r²SCAN gives Nb6WPd intermetallic (I4/mmm, tetragonal) a G-modulus of 62.9 GPa, a Young's modulus of 171 GPa, a Poisson's coefficient ν of 0.36, a volumetric mass density of 10.1 g/cc, a bulk modulus of 198 GPa and a universal anisotropy of 0.04.
r²SCAN predicts that the strontium molybdenum nitride Sr3MoN4 (C2/c, monoclinic) has a G-modulus of 30 GPa and a Young's modulus of 79 GPa.
r²SCAN gives Ti4Ru3Pt intermetallic (Pmmm, orthorhombic) a G-modulus of 80.3 GPa, a Young's modulus of 215 GPa, a Poisson's coefficient ν of 0.34, a volumetric mass density of 9.74 g/cc, a bulk modulus of 222 GPa and a universal anisotropy of 0.10.
r²SCAN+rVV10 gives CaLa5S6 (C2/m) a G-modulus of 44.0 GPa, a Young's modulus of 112 GPa, a Poisson's coefficient ν of 0.27, a volumetric mass density of 5.16 g/cc, a bulk modulus of 82.8 GPa and a universal anisotropy of 1.9.